Ir2CoNiAl4 in P4/mmm, neutral aluminum antisite on the nickel site, 32-atom cell, from the pure elements | HSE (remark: doubtful: it includes the strain energy of another functional's geometry) | ΔEf: 1.73 eV